Computed values

monoclinic TlBrF [Pm] was studied in r2SCAN+rVV10 shifted to the HSE06 gap, where its n (λ = 589 nm, E nearly ⊥ bc) equals 2.11, its index of refraction along b at a wavelength of 589 nm equals 2.18 and its refractive index at 589 nm at 3° to the c axis equals 2.29.
Within DFT (r2SCAN), EuAl2Ge [Pnma] is found to have a calculated band-gap energy of 0.0 eV.
Within DFT (r2SCAN), hexagonal Re$_3$N [P$\bar{6}$m2] is found to have a Re 5d orbital occupancy per atom of 5.7, a normalized first moment of the occupied Re 5d projected density of states about E$_F$ of -3.72 eV, a N 2p orbital occupancy per atom of 4.1 and a normalized first moment of the occupied N 2p projected density of states about E$_F$ of -7.03 eV.
Within r2SCAN+rVV10, triclinic C$_{10}$H$_{14}$ClMnN$_5$O$_5$ [P$\bar{1}$] is found to have a volume per atom of 9 Å^3/atom.
Within r2SCAN+DMFT at 600 K with a fixed double counting, Ti3OsIr [P4/mmm] is found to have a proportion of states on the magnetic ions at the poorer edge of the DMFT band gap, defined as 0 if the gap is absent or set by a broad band of 0.00 %.
The Sn-H pair (Sn$_{Ge}$–H$_{i}$) in Ge was studied in DFT (r2SCAN), where its metastable ε(+/0) − E$_v$ equals 0.37 eV and its metastable ε(0/-) − E$_v$ equals 0.11 eV.
Within DFT (r2SCAN), Y2Au [Pnma] is found to have an ω$_p$ (E ∥ a) of 2.5 eV, a b-axis plasma energy of 2.5 eV and a Drude plasma energy ħω_p in the c direction of 2.1 eV.
Within DFT (r2SCAN), rhombohedral Ho$_2$RuZn$_3$ [R$\bar{3}$m] is found to have a volume per atom of 18 Å^3/atom.
Within DFT (r2SCAN), Sc4PtAu2Zn [R-3m] is found to have a calculated band-gap energy of 0.0 eV.
LiCuThS3 [Cmcm] was studied in DFT (r2SCAN), where its distance between the nearest copper and sulfur atoms equals 2.29 Å, its distance between the nearest thorium and sulfur atoms equals 2.77 Å and its distance between the nearest lithium and sulfur atoms equals 2.83 Å.
Within DFT (PBEsol), trigonal Ag$_4$In$_3$GaO$_8$ [P$\bar{3}$m1] is found to have a volume per atom of 14 Å^3/atom.
monoclinic Sb$_2$O$_3$ [C2/c] was studied in r2SCAN+U+rVV10, where its calculated band-gap energy equals 2.7 eV. Measurements on Sb2O3 (senarmontite, Fd-3m) find a band gap of 4.2 eV.
CuHg2InSe4 [Cm] was studied in PET-OMAD-S (machine-learned potential), where its bulk modulus K equals 52 GPa.
Within DFT (r2SCAN), tetragonal LaMgSiH [P4/nmm] is found to have a volume-specific absorption cross-section σ$_{abs}$/V of a small sphere in H₂O (400–700 nm) of 11 μm²/μm³ and a volume-specific absorption cross-section σ$_{abs}$/V of a small sphere in H₂O (700–1350 nm) of 2.8 μm²/μm³.
rhombohedral TlTeO$_4$ [R$\bar{3}$m] was studied in r2SCAN+rVV10, where its volume per atom equals 15 Å^3/atom.
Within hybrid DFT (HSE06), the (11-20) surface of HfTiNbN3 [P3m1] (7.7 Å film) is found to have a calculated band-gap energy of 0.0 eV.
Within DFT (r2SCAN), orthorhombic Mg$_2$AuGa$_3$ [Pmm2] is found to have a R at λ = 450 nm of 72 %, a R at λ = 550 nm of 76 %, a R at λ = 633 nm of 75 % and a R at λ = 650 nm of 75 %.
Within hybrid DFT (HSE06), the (0 1 0) facet of triclinic FeVMoO$_7$ [P$\bar{1}$] (outermost layer O, subsurface FeO$_4$, from the bulk band edges) is found to have a CBM depth below vacuum of 4.9 eV.
Within r2SCAN+rVV10, trigonal ZrTe$_2$ [P$\bar{3}$c1] is found to have a ρ of 5.85 g/cm^3, an E$_{hull}$ (compound itself excluded from the hull) of 25 meV per atom, a crystal binding energy relative to isolated atoms of 4.69 eV/atom and an electronic DOS g(E$_F$) of 0.20 per eV per atom. Experiment gives ZrTe2 (P-3m1) a density of 6.38 g/cm³ and a cohesive energy of 4.58 eV per atom (heats of formation).
tetragonal Ti$_3$ReNi$_2$ [P4/mmm] was studied in hybrid DFT (HSE06) (remark: without LO-TO splitting), where its maximum zone-center phonon frequency (no LO-TO splitting) equals 335 cm⁻¹.
Within DFT (r2SCAN), orthorhombic Pd$_2$In [Pnma] is found to have a L* of 81, a CIELAB a* (+ red, − green) of 2, a b* value of 7 and a metric chroma C*$_{ab}$ of 7.
A native Ga interstitial (Ga$_{i}$) in monoclinic Ca$_3$Ga$_2$N$_4$ [C2/c] (in the growth that favours it most) was studied in r2SCAN with HSE06 band edges, where its defect formation energy ΔH$_D$,q (q = +2, E$_F$ = E$_V$) equals 1.80 eV, its defect formation energy ΔH$_D$,q (q = +1, E$_F$ = E$_V$) equals 3.34 eV, its defect formation energy ΔH$_D$,q (q = 0, E$_F$ = E$_V$) equals 5.84 eV, its defect formation energy ΔH$_D$,q (q = -1, E$_F$ = E$_V$) equals 7.97 eV and its defect formation energy ΔH$_D$,q (q = -2, E$_F$ = E$_V$) equals 10.39 eV.
monoclinic Sc$_8$Co$_2$Ru [C2/m] was studied in DFT (r2SCAN), where its Sc 3d contribution to N(E$_F$) in states per eV per Sc atom equals 0.93, its Co 3d contribution to N(E$_F$) in states per eV per Co atom equals 0.77 and its Ru 4d contribution to N(E$_F$) in states per eV per Ru atom equals 0.17.
the cubic PbS(100)/tetragonal LaCuOSe(100) interface was studied in r2SCAN+rVV10 with HSE06 band edges, where its valence-band edge of the film above that of the substrate equals 0.42 eV.